{"compound": "L10 AuCu", "space_group": "P4/mmm", "method": "rev-vdW-DF2", "unit cell volume (2 atoms) [Å³]": 29.34, "volume per atom [Å³]": 14.67}
{"compound": "GeS2", "space_group": "P3121", "method": "PET-MAD-S 1.6 (machine-learned potential)", "unit cell volume (9 atoms) [Å³]": 210.7, "volume per atom [Å³]": 23.41}